La2ZnRuO6 (P21/m, #11) by r²SCAN shifted to the HSE06 gap → index of refraction along b at a wavelength of 589 nm 1.96, n (E ∥ a, λ = 589 nm) 2.34, refractive index n for 589 nm light polarised normal to (001) 2.56
K2MoI4Cl2 (C2/m, #12) by r²SCAN+U+rVV10 shifted to the HSE06 gap → 589 nm refractive index for polarization 57° off the c-axis 1.79, index of refraction along b at a wavelength of 589 nm 2.09, refractive index at 589 nm for light polarized at 17° to a 2.17
Li3YS3 (R-3) by r²SCAN shifted to the HSE06 gap → RI at 589 nm (polarization ⊥ c) 2.18, n (E ∥ c, λ = 589 nm) 2.21
LiPm2FeO6 (R-3, #148) by r²SCAN+U shifted to the HSE06 gap → RI at 589 nm (polarization ⊥ c) 2.74, n (E ∥ c, λ = 589 nm) 2.73
Li2PdSe2 (Cmc21, #36) by r²SCAN shifted to the HSE06 gap → n (E ∥ a, λ = 589 nm) 4.27, index of refraction along b at a wavelength of 589 nm 2.82, n (E ∥ c, λ = 589 nm) 4.07
PbCd3Cl8 (R-3m, #166) by r²SCAN+rVV10 shifted to the HSE06 gap → RI at 589 nm (polarization ⊥ c) 1.96, n (E ∥ c, λ = 589 nm) 1.89
BeH2Br2 (C2/c, #15) by r²SCAN+rVV10 shifted to the HSE06 gap → 589 nm refractive index for polarization 4° off the c-axis 1.75, index of refraction at 589 nm approximately perpendicular to the bc-plane 1.78, index of refraction along b at a wavelength of 589 nm 1.78
Tl3AgBe2F8 (P-3m1) by r²SCAN shifted to the HSE06 gap → RI at 589 nm (polarization ⊥ c) 1.77, n (E ∥ c, λ = 589 nm) 1.76